1. monoclinic Al₂SrGeO₆ (C2/c, No. 15), antimony atom occupying a germanium lattice site (Sb_Ge): r²SCAN with HSE06 band edges number of unpaired electrons (q = +1) 0.00, number of unpaired electrons (q = 0) 1, number of unpaired electrons (q = -1) 0.00
2. monoclinic BaBe₂B₂O₆ (C2/c, No. 15): r²SCAN electron effective mass m_e* at 6° from a 0.53 mₑ, electron effective mass along b 0.81 mₑ, effective electron mass at 6° to the ab-plane normal 0.90 mₑ